Simulation summary

Within DFT-r2SCAN, LaMnFeP2 [I-4m2] is found to have a Vzz(La) of 2.42 ×10²¹ V/m², a lanthanum electric field gradient (EFG) asymmetry parameter of 0.73, a magnitude of the La quadrupole coupling constant of 12.0 MHz, a highest nuclear quadrupole resonance frequency of lanthanum of 2.43 MHz, a Vzz(Mn) of 2.72 ×10²¹ V/m² and a manganese electric field gradient (EFG) asymmetry parameter of 0.98.
Within DFT-r2SCAN, SrTiGe2O7 [C2] is found to have a Vzz(Sr) of -11.3 ×10²¹ V/m², a strontium electric field gradient (EFG) asymmetry parameter of 0.92, a magnitude of the Sr quadrupole coupling constant of 83.5 MHz, a highest nuclear quadrupole resonance frequency of strontium of 12.9 MHz, a Vzz(Ti) of -5.54 ×10²¹ V/m² and a titanium electric field gradient (EFG) asymmetry parameter of 0.15.
Within DFT-r2SCAN, Ti2FeCo [P4/mmm] is found to have a Vzz(Co) of 1.13 ×10²¹ V/m², a cobalt electric field gradient (EFG) asymmetry parameter of 0.00, a magnitude of the Co quadrupole coupling constant of 11.4 MHz and a highest nuclear quadrupole resonance frequency of cobalt of 2.45 MHz.
Sc4Pd2ZnIn [R-3m] was studied in DFT-r2SCAN, where its Vzz(Pd) equals -0.09 ×10²¹ V/m², its palladium electric field gradient (EFG) asymmetry parameter equals 0.00, its magnitude of the Pd quadrupole coupling constant equals 1.39 MHz, its highest nuclear quadrupole resonance frequency of palladium equals 0.417 MHz, its Vzz(Zn) equals 0.90 ×10²¹ V/m² and its zinc electric field gradient (EFG) asymmetry parameter equals 0.00.
Within r2SCAN+rVV10, CsYSnTe3 [P21/m] is found to have a Vzz(Sn) of -9.13 ×10²¹ V/m² and a tin electric field gradient (EFG) asymmetry parameter of 0.41.
Within DFT-r2SCAN, NbPd8Zn2 [C2/m] is found to have a Vzz(Nb) of -0.78 ×10²¹ V/m², a niobium electric field gradient (EFG) asymmetry parameter of 0.66, a magnitude of the Nb quadrupole coupling constant of 6.03 MHz, a highest nuclear quadrupole resonance frequency of niobium of 0.970 MHz, a Vzz(Zn) of -1.90 ×10²¹ V/m² and a zinc electric field gradient (EFG) asymmetry parameter of 0.24.
BaAu9Bi2 [R-3m] was studied in DFT-r2SCAN, where its Vzz(Ba) equals 5.09 ×10²¹ V/m², its barium electric field gradient (EFG) asymmetry parameter equals 0.00, its magnitude of the Ba quadrupole coupling constant equals 29.0 MHz, its highest nuclear quadrupole resonance frequency of barium equals 14.5 MHz, its Vzz(Bi) equals -17.5 ×10²¹ V/m² and its bismuth electric field gradient (EFG) asymmetry parameter equals 0.00.
BaAu2Ga2Sn [P-3m1] was studied in DFT-r2SCAN, where its Vzz(Ba) equals -1.31 ×10²¹ V/m², its barium electric field gradient (EFG) asymmetry parameter equals 0.00, its magnitude of the Ba quadrupole coupling constant equals 7.47 MHz, its highest nuclear quadrupole resonance frequency of barium equals 3.74 MHz, its Vzz(Ga) equals 7.22 ×10²¹ V/m² and its gallium electric field gradient (EFG) asymmetry parameter equals 0.00.
Within r2SCAN+rVV10, SrCaIrAl [R3m] is found to have a Vzz(Sr) of -1.86 ×10²¹ V/m², a strontium electric field gradient (EFG) asymmetry parameter of 0.00, a magnitude of the Sr quadrupole coupling constant of 13.7 MHz, a highest nuclear quadrupole resonance frequency of strontium of 2.29 MHz, a Vzz(Ca) of 0.23 ×10²¹ V/m² and a calcium electric field gradient (EFG) asymmetry parameter of 0.00.
Within DFT-r2SCAN, Rh6Zn5As [Immm] is found to have a Vzz(As) of -2.64 ×10²¹ V/m², an arsenic electric field gradient (EFG) asymmetry parameter of 0.51, a magnitude of the As quadrupole coupling constant of 19.9 MHz and a highest nuclear quadrupole resonance frequency of arsenic of 10.4 MHz.
Rb6AmO6 [R-3] was studied in DFT-r2SCAN, where its Vzz(Rb) equals -11.5 ×10²¹ V/m², its rubidium electric field gradient (EFG) asymmetry parameter equals 0.76, its magnitude of the Rb quadrupole coupling constant equals 37.1 MHz, its highest nuclear quadrupole resonance frequency of rubidium equals 20.3 MHz, its Vzz(O) equals 5.85 ×10²¹ V/m² and its oxygen electric field gradient (EFG) asymmetry parameter equals 0.30.
Cd2Os(CN)6 [P-31m] was studied in DFT-r2SCAN, where its Vzz(Cd) equals 0.93 ×10²¹ V/m², its cadmium electric field gradient (EFG) asymmetry parameter equals 0.00, its Vzz(N) equals -5.09 ×10²¹ V/m² and its nitrogen electric field gradient (EFG) asymmetry parameter equals 0.16.